At the GGA-PBEsol level, VNiSi in No. 216 (remark: another spin order may be lower) shows a magnetic moment of 0.88 μB per formula unit.
According to r2SCAN+rVV10, Mn2VS4 in No. 139 has a magnetic moment of 0.00 μB per formula unit.
At the LDA level, Mn2BiBr in No. 156 shows a magnetic moment of 0.00 μB per formula unit.
At the GGA-PBEsol level, LiCe2O3H in No. 71 (remark: other calculations of this phase find no net moment) shows a magnetic moment of 1.56 μB per formula unit.
According to LDA, FePdS2 in No. 187 has a magnetic moment of 0.00 μB per formula unit.
At the r2SCAN+rVV10 level, RbAuBr4 in No. 15 shows a magnetic moment of 0.00 μB per formula unit.
At the r2SCAN+rVV10 level, KTa3O8 in No. 63 shows a magnetic moment of 0.00 μB per formula unit.
At the r²SCAN level, RhCo in No. 141 (remark: another spin order may be lower) shows a magnetic moment of 3.00 μB per formula unit.